- magnesium nickel germanide Mg<sub>2</sub>Ni<sub>2</sub>Ge in Immm, orthorhombic: r2SCAN elastic shear modulus 53.1 GPa, Young's modulus E 135 GPa, Poisson's ratio 0.27, ρ 5.25 g/cm3, modulus of hydrostatic compression 93.3 GPa, elastic anisotropy index Aᵁ 0.91
- Y<sub>2</sub>FeCo<sub>2</sub> intermetallic in Immm, orthorhombic: r2SCAN heat of formation -0.1 eV/atom
- TiV<sub>2</sub> intermetallic in P6<sub>3</sub>/mmc, hexagonal: r2SCAN ρ 5.56 g/cm3
- calcium ruthenium antimonide CaRuSb<sub>2</sub> in P4/nmm, tetragonal, 99Ru Mössbauer spectrum: r2SCAN Ru Mössbauer isomer shift with respect to ruthenium metal -0.59 mm/s, eQV_zz(Ru) 0.25 mm/s, principal component of the electric field gradient at the ruthenium site 3.23 ×10²¹ V/m², EFG asymmetry parameter η at the Ru site 0.00
- copper germanide CuGe<sub>4</sub> in P3<sub>1</sub>21, trigonal: r2SCAN compression modulus 69 GPa
- LuPO<sub>4</sub> in I4<sub>1</sub>/amd, tetragonal, constrained to the LuSbO<sub>4</sub> lattice: vdW-DF-C09 calculated smallest direct gap 3.941 eV
- SiGe in P-6m2, hexagonal, under biaxial strain of +1.5% in the (10-10) plane: HSE06 minimum optical phonon frequency ω<sub>min</sub> at the Γ point (imaginary modes negative) 68.38 cm-1
- beryllium copper bromide BeCu<sub>2</sub>Br<sub>4</sub> in I-42m, tetragonal: PBEsol (remark: without LO-TO splitting) highest phonon wavenumber at q = 0 (without LO–TO splitting) 478 cm-1
- 19Ga<sub>2</sub>O<sub>3</sub>·33.3SiO<sub>2</sub>·23.8WO<sub>3</sub>·23.8ZnO glass: r²SCAN+rVV10 (remark: a learned potential made the glass) average BEC of Ga 3.03 e, average BEC of O -1.80 e, average BEC of Si 3.37 e, average BEC of W 4.79 e, average BEC of Zn 2.19 e
- TaB<sub>2</sub>/diamond(001): r2SCAN areal energy density of the interface 3.94 J m-2
- AcH2At in P-3m1: r²SCAN+rVV10 heat of formation -1.0 eV/atom
- magnesium nickel phosphide MgNiP in P-62m, hexagonal: r2SCAN CIELAB lightness L* 68, a* value -8, colour coordinate b* -4, chroma C* 9